Simulation summary

compound; symmetry; theory; result
trigonal ScAgPo2; P-3m1; r2SCAN+rVV10; "average on-site force constant of Sc 71 N/m; average on-site force constant of Ag 29 N/m; average on-site force constant of Po 78 N/m"
hexagonal SrAgP; P6_3/mmc; DFT (r2SCAN); "average on-site force constant of Sr 66 N/m; average on-site force constant of Ag 75 N/m; average on-site force constant of P 98 N/m"